{"formula": "orthorhombic LaFeMnSi2", "sg": "F222, no. 22", "xc": "DFT (r2SCAN)", "remark": "doubtful", "volume of the unit cell [Å³]": 350.3, "number of atoms in the cell": 20}
{"formula": "trigonal Pb3TaZr2O9", "sg": "P-3m1, no. 164", "xc": "DFT (PBEsol)", "volume of the conventional unit cell [Å³]": 208.8, "number of formula units Z": 1}
{"formula": "monoclinic SnSiO4", "sg": "P21, no. 4", "xc": "rigid-ion Morse (force field)", "remark": "doubtful: it relaxed to a cell whose proportions differ from the given one's by over 8%", "unit cell volume [Å³]": 174.1, "number of atoms in the cell": 12, "volume per atom [Å³]": 14.51}
{"formula": "PdPb2", "sg": "I4/mcm", "xc": "DFT (LDA)", "cell volume [Å³]": 271.8, "number of formula units Z": 4, "volume per atom [Å³]": 22.65}
{"formula": "orthorhombic AlB2N3", "sg": "Cmcm, no. 63", "xc": "rev-vdW-DF2", "volume of the conventional unit cell [Å³]": 255.6, "number of formula units Z": 4}
{"formula": "monoclinic SnTiTe4", "sg": "P2/m, no. 10", "xc": "HSE06+D3(BJ)", "cell volume [Å³]": 166.4, "number of formula units Z": 1, "volume per atom [Å³]": 27.74}
{"formula": "tetragonal TiAl3", "sg": "P4/mmm, no. 123", "xc": "PET-OMat-S (machine-learned potential)", "unit cell volume (4 atoms) [Å³]": 65.96, "volume per atom [Å³]": 16.49}
{"formula": "hexagonal KHgSb", "sg": "P63/mmc, no. 194", "xc": "DFT (PBE)", "volume of the unit cell [Å³]": 218.5, "number of formula units Z": 2, "volume per atom [Å³]": 36.41}
{"formula": "orthorhombic Mg3PoSe2", "sg": "Cmc21, no. 36", "xc": "r²SCAN+rVV10", "cell volume [Å³]": 697.9, "number of formula units Z": 4}
{"formula": "hexagonal MoMnGaC", "sg": "P63mc, no. 186", "xc": "DFT (r2SCAN)", "cell volume (8 atoms) [Å³]": 98.32}
{"formula": "Ba6Mg19Al5", "sg": "F-43m", "xc": "DFT (r2SCAN)", "unit cell volume (120 atoms) [Å³]": 3422}
{"formula": "rhombohedral SiGe", "sg": "R-3m, no. 166", "xc": "MACE-MPA-0 (machine-learned potential)", "unit-cell volume (hexagonal axes) [Å³]": 260.2, "number of formula units Z": 6, "volume per atom [Å³]": 21.69}
{"formula": "orthorhombic Al3PS3", "sg": "Pmm2, no. 25", "xc": "optB86b-vdW", "unit cell volume [Å³]": 149.5, "number of formula units Z": 1}
{"formula": "cubic Ru3GaC", "sg": "Pm-3m, no. 221", "xc": "MACE-MPA-0 (machine-learned potential)", "unit cell volume [Å³]": 64.54, "number of atoms in the cell": 5}
{"formula": "YF3", "sg": "P-3c1", "xc": "DFT (r2SCAN)", "volume of the conventional unit cell [Å³]": 275.5, "number of atoms in the cell": 24}
{"formula": "orthorhombic Ba2PdF6", "sg": "Cmce, no. 64", "xc": "DFT (r2SCAN)", "cell volume V (36 atoms) [Å³]": 655.9}